Crystal  Symmetry  Theory  Result
Sr$_4$HfNb$_3$O$_{12}$  P-1  DFT-PBEsol  unit cell volume (Z = 1) 260.3 Å³
Hg$_2$Pb$_3$SnS$_6$  P3m1  MS1  unit cell volume 292.9 Å³; number of formula units Z 1
Cd$_5$ZnS$_5$Se  P2  DFT-PBEsol  unit cell volume (12 atoms) 291.6 Å³
dittmarite-type KMgPO$_4$·H$_2$O  -  DFT-r2SCAN  unit cell volume 218.0 Å³; number of atoms in the cell 20